Computed values

Within r²SCAN, Cs2TlBiF6 (space group Fm-3m, cubic) is found to have a magnetic moment of 0.00 μB/formula unit.

Within HSE06, FeAu3C6N6 (space group P-31m, trigonal) (remark: another spin order may be lower) is found to have a magnetic moment of 1.00 μB/formula unit.

K5IrO6 (space group C2/m, monoclinic) was studied in r²SCAN, where its magnetic moment equals 0.00 μB/formula unit.

ZnAl2SiSb4 (space group I-42m) was studied in HSE06+D3, where its magnetic moment equals 0.00 μB/formula unit.

Within r²SCAN, Au2ScRuO6 (space group Pc, monoclinic) is found to have a magnetic moment of 0.03 μB/formula unit.

Within r²SCAN+U, Fe2P5O15 (space group Pc, monoclinic) is found to have a magnetic moment of 1.00 μB/formula unit.

Within r²SCAN, CaPbO3 (space group R3c, rhombohedral) is found to have a magnetic moment of 0.00 μB/formula unit.

Within PBEsol, Y4Pd3 (space group I-43d, cubic) is found to have a magnetic moment of 0.00 μB/formula unit.

Ca5Tb4Ge10 (space group Amm2, orthorhombic) was studied in r²SCAN (remark: 4f moments left out), where its magnetic moment equals 0.62 μB/formula unit.

LaCuSn (space group P63/mmc, hexagonal) was studied in LDA, where its magnetic moment equals 0.00 μB/formula unit.

Within r²SCAN, Ba3AgCdS3F3 (space group Pmm2, orthorhombic) is found to have a magnetic moment of 0.00 μB/formula unit.

ZrTiSn (space group I4/mmm, tetragonal) was studied in PBEsol+SOC, where its magnetic moment equals 0.45 μB/formula unit.

Lu2(CN2)3 (space group R32, rhombohedral) was studied in r²SCAN, where its magnetic moment equals 0.00 μB/formula unit.

Within r²SCAN+U, LiMo2O4 (space group Imma, orthorhombic) is found to have a magnetic moment of 0.00 μB/formula unit.

TaV2ZnC2 (space group P63/mmc) was studied in r²SCAN, where its magnetic moment equals 0.00 μB/formula unit.

MnMo (space group P4/nmm, tetragonal) was studied in PBEsol (remark: not the ground state), where its magnetic moment equals 1.26 μB/formula unit.

Within r²SCAN+U, AgCd2CoF8 (space group Cmmm, orthorhombic) is found to have a magnetic moment of 0.00 μB/formula unit.

Within r²SCAN+rVV10, CsPd6Te2 (space group P4/mmm, tetragonal) is found to have a magnetic moment of 0.00 μB/formula unit.

Ba5Cd2Sb4O2 (space group C2/m, monoclinic) was studied in r²SCAN+rVV10, where its magnetic moment equals 0.00 μB/formula unit.

FeB (space group Pnma, orthorhombic) was studied in PBE, where its magnetic moment equals 1.12 μB/formula unit.

Within r²SCAN+rVV10, Pt9As8 (space group Fm-3m) is found to have a magnetic moment of 0.00 μB/formula unit.

Within MGGAC, HfVSe2Te2 (space group P3m1) (remark: another spin order may be lower) is found to have a magnetic moment of 1.21 μB/formula unit.

CoPdB (space group Ima2, orthorhombic) was studied in PW91 (remark: another spin order may be lower), where its magnetic moment equals 0.74 μB/formula unit.

WRu3Co2 (space group P-6m2, hexagonal) was studied in r²SCAN+rVV10 (remark: another spin order may be lower), where its magnetic moment equals 3.71 μB/formula unit.

Within r²SCAN, CoRh (space group P4/mmm) is found to have a magnetic moment of 3.03 μB/formula unit.

Ca2MgMn2As2O2 (space group I-4m2, tetragonal) was studied in r²SCAN, where its magnetic moment equals 0.00 μB/formula unit.

Within r²SCAN, CaEuZr2O6 (space group Pmn21) (remark: the magnetic order is undecided) is found to have a magnetic moment of 7.0 μB/formula unit.

MnPt6Ni (space group P4/mmm, tetragonal) was studied in PBEsol+SOC (remark: other calculations of this phase find no net moment), where its magnetic moment equals 4.63 μB/formula unit.

BiO(NO3) (space group Pcca, orthorhombic) was studied in r²SCAN+D4, where its magnetic moment equals 0.00 μB/formula unit.

Fe4Pd5 (space group I4/mmm, tetragonal) was studied in HISS (remark: doubtful: the cells may be in different spin or electronic states, so their differences needn't come from the stated change), where its magnetic moment equals 14.49 μB/formula unit.

KEuHfNbO6 (space group F-43m, cubic) was studied in HSEsol (remark: another spin order may be lower), where its magnetic moment equals 7.0 μB/formula unit.

MgAlTe2I (space group P3m1, trigonal) was studied in r²SCAN+rVV10, where its magnetic moment equals 0.00 μB/formula unit.